Formula	Symmetry	Theory	Result
AlLu<sub>3</sub>CaSiO<sub>9</sub>	P2<sub>1</sub>/c	DFT-r2SCAN	volume of the conventional unit cell (60 atoms) 777.6 Å³
Ti<sub>2</sub>ScKO<sub>6</sub>	Amm2	DFT (LDA)	volume of the conventional unit cell (20 atoms) 225.6 Å³; volume per atom 11.28 Å³
Cs₂NaAsBr₆	Fm3̄m, #225	r2SCAN+rVV10	volume of the conventional unit cell (Z = 4) 1326 Å³
AuFeBr<sub>3</sub>Cl	P1	r2SCAN+U+rVV10	volume of the conventional unit cell 178.1 Å³; number of atoms in the cell 6; volume per atom 29.68 Å³
Pt<sub>2</sub>TaMg	P4/mmm	DFT-HSE06	volume of the conventional unit cell 62.99 Å³; number of formula units Z 1; volume per atom 15.75 Å³
ZnHgSeTe	R3m	DFT-PBE	volume of the conventional unit cell (hexagonal axes, 12 atoms) 359.3 Å³; volume per atom 29.94 Å³
Au<sub>8</sub>Ca	I4/mmm	DFT-r2SCAN	volume of the conventional unit cell 330.7 Å³; number of formula units Z 2; volume per atom 18.37 Å³
strontium fluoride	P6<sub>3</sub>/mmc	HSE06+D3	volume of the conventional unit cell 96.18 Å³; number of formula units Z 2; volume per atom 16.03 Å³
BeAu<sub>2</sub>Cs<sub>2</sub>As<sub>2</sub>	C2/m	DFT-r2SCAN	volume of the conventional unit cell (Z = 2) 493.4 Å³
CsMgTlCl6	P312	DFT-r2SCAN	volume of the conventional unit cell 301.1 Å³; number of formula units Z 1; volume per atom 33.45 Å³
NbLaPb<sub>2</sub>O<sub>6</sub>	C2/m	DFT-PBE	volume of the conventional unit cell (20 atoms) 317.3 Å³
InZr<sub>2</sub>S<sub>4</sub>	P2/m	DFT-HSE06	volume of the conventional unit cell 180.2 Å³; number of atoms in the cell 7; volume per atom 25.74 Å³
Hf3SnH	Pm-3m	DFT-r2SCAN	volume of the conventional unit cell 86.66 Å³; number of formula units Z 1; volume per atom 17.33 Å³
Mn<sub>3</sub>Sr<sub>8</sub>N<sub>8</sub>	C2/m	DFT-r2SCAN	volume of the conventional unit cell (38 atoms) 728.5 Å³
Ga<sub>6</sub>S<sub>2</sub>OSe<sub>6</sub>	Imm2	DFT-HSE06	volume of the conventional unit cell 723.7 Å³; number of atoms in the cell 30; volume per atom 24.12 Å³
SiGeC2	Pmn21	DFT (LDA)	volume of the conventional unit cell 91.63 Å³; number of atoms in the cell 8; volume per atom 11.45 Å³
PtV2S2Se4	C2/m	r2SCAN+D3(BJ)	volume of the conventional unit cell 343.8 Å³; number of formula units Z 2; volume per atom 19.10 Å³
VMoC	I-4m2	DFT (LDA)	volume of the conventional unit cell 136.9 Å³; number of formula units Z 4
AlInN<sub>2</sub>	P3m1	PET-OMAD-S (machine-learned potential)	volume of the conventional unit cell (4 atoms) 51.68 Å³; volume per atom 12.92 Å³
SnSb<sub>2</sub>Te<sub>4</sub>	I-4m2	PW91	volume of the conventional unit cell 481.5 Å³; number of formula units Z 2
Sc<sub>4</sub>Sb<sub>3</sub>Se	Pmm2	r2SCAN+SOC	volume of the conventional unit cell 197.9 Å³; number of formula units Z 1
Ga<sub>4</sub>P<sub>3</sub>Sb	P-43m	PET-MAD-S 1.6 (machine-learned potential)	volume of the conventional unit cell 177.9 Å³; number of atoms in the cell 8
AuLaS<sub>2</sub>	R-3m	DFT-HSE06	volume of the conventional unit cell (hexagonal axes, 12 atoms) 374.1 Å³
Ru<sub>2</sub>LaKO<sub>6</sub>	P4/mmm	MACE-MPA-0 (machine-learned potential)	volume of the conventional unit cell (10 atoms) 127.5 Å³; volume per atom 12.75 Å³